tetragonal PdCoSc<sub>2</sub> [P4/mmm]
functional: DFT-r2SCAN
shear modulus: 55.1 GPa
Young's modulus: 142 GPa
Poisson ratio: 0.29
density: 6.33 g/cm³
hydrostatic bulk modulus: 112 GPa
universal anisotropy index: 0.01

film of hexagonal Mg (0001) on orthorhombic NiSi (001)
functional: r2SCAN+rVV10
work of separation: 2.36 J/m²
shortest distance across: 2.61 Å
contact potential: -0.744 eV

trigonal Ca<sub>2</sub>BaAs<sub>2</sub> [P-3m1]
functional: r2SCAN + spin-orbit coupling
undoped carriers of each sign (900 K): 1e+16 per cm³

trigonal CdMgEuAs<sub>2</sub> [P3m1]
functional: DFT-r2SCAN
plasma frequency: 0.19 eV
rms Fermi velocity: 1.85 ×10⁵ m/s
lowest plasma frequency: 0.12 eV
highest plasma frequency: 0.22 eV
spin polarisation of current: 74 %